According to r²SCAN+rVV10, CsRbSrI4 (space group I4mm, tetragonal) has a volume of 53.2 Å³ per atom.
At the r2SCAN meta-GGA level, Pt7CdSb2 (space group I4/mmm, tetragonal) shows a bulk modulus of 183 GPa.